DFT results

Compound; Symmetry; Method; Result
Ca5Au4Al; P4/mmm; GGA-PBEsol; cell volume V (10 atoms) 231.7 Å³
LiTlSe2; I-42d; r2SCAN+rVV10; cell volume V (Z = 4) 428.3 Å³
Hg4SSe2Te; Cmmm; r²SCAN; cell volume V (16 atoms) 386.0 Å³
HfCu2Ga3; Cmmm; r²SCAN; "cell volume V 179.4 Å³; number of formula units Z 2; volume per atom 14.95 Å³"
Ta3Cr; P4/mmm; HSE; "cell volume V 65.90 Å³; number of atoms in the cell 4"
LiAuSn; P6_3/mmc; r²SCAN; "cell volume V 116.2 Å³; number of formula units Z 2; volume per atom 19.36 Å³"
YThB2N2; Pmma; r²SCAN; "cell volume V 152.5 Å³; number of formula units Z 2"
Ti2AlGaO6; R3; GGA-PBEsol; cell volume V (hexagonal axes, 30 atoms) 295.3 Å³
Ba2AsVO6; P4/mmm; PET-OMat-S (machine-learned potential); "cell volume V 133.7 Å³; number of formula units Z 1"
YBi3Fe4O12; Pm; r2SCAN+U; "cell volume V (20 atoms) 276.4 Å³; volume per atom 13.82 Å³"
Sc4Pd3In; R-3m; r2SCAN+rVV10; "cell volume V (hexagonal axes) 450.2 Å³; number of atoms in the cell 24"
Cs2CrSnBr6; P4/mmm; r2SCAN+rVV10; cell volume V (Z = 1) 340.1 Å³
sulphotsumoite (Bi3Te2S); -; PBE+D3(BJ); cell volume V (12 atoms) 375.4 Å³
zinc-blende CdO; -; DFT-LDA; cell volume V (8 atoms) 123.8 Å³
CdSe2; Fm-3m; SevenNet-l3i5 (machine-learned potential); cell volume V (Z = 4) 291.6 Å³
InGa2P2As; Imm2; revPBE; "cell volume V 294.5 Å³; number of atoms in the cell 12; volume per atom 24.54 Å³"
TiTaIrRu5; Pmm2; GGA-PBEsol; "cell volume V 112.9 Å³; number of formula units Z 1"
Rb6K3Rh2O9; C2/m; r²SCAN; cell volume V (Z = 2) 803.2 Å³
InAl4P3As2; Imm2; HSE; "cell volume V 448.2 Å³; number of formula units Z 2"
ScCN2F; Cmcm; r²SCAN; "cell volume V (Z = 4) 211.3 Å³; volume per atom 10.57 Å³"
α-cristobalite SiO2; P4_12_12; non-SCC DFTB (tight binding); "cell volume V 162.2 Å³; number of atoms in the cell 12"
La3CuSnSe7; P63; r²SCAN; "cell volume V (Z = 2) 639.4 Å³; volume per atom 26.64 Å³"
Pt5SbTe2; I4/mmm; r2SCAN+D4; cell volume V (Z = 2) 315.4 Å³
FeTi2S4; C2/m; DFT-LDA; "cell volume V 199.7 Å³; number of formula units Z 2"
BaNi5Ga3; P-6m2; r²SCAN; "cell volume V 140.5 Å³; number of formula units Z 1; volume per atom 15.61 Å³"
InSbS4; P2/m; HSEsol; "cell volume V 141.2 Å³; number of formula units Z 1"
Mg3SnO; Pm-3m; SevenNet-l3i5 (machine-learned potential); "cell volume V 80.71 Å³; number of atoms in the cell 5"
PdAg3Au3In5; P3m1; PET-OMat-S (machine-learned potential); "cell volume V 271.0 Å³; number of atoms in the cell 12"
RbYZnS3; Cmcm; r2SCAN+rVV10; "cell volume V 605.0 Å³; number of atoms in the cell 24"
Cu6Hg3As4S12; R3; MACE-MPA-0+D3(BJ) (machine-learned potential); "cell volume V (hexagonal axes) 1511 Å³; number of formula units Z 3"
half-Heusler LiCdP; F-43m; r²SCAN; "cell volume V 226.0 Å³; number of atoms in the cell 12; volume per atom 18.83 Å³"
Lu5YCr2O12; P1; r2SCAN+U; "cell volume V 257.2 Å³; number of formula units Z 1; volume per atom 12.86 Å³"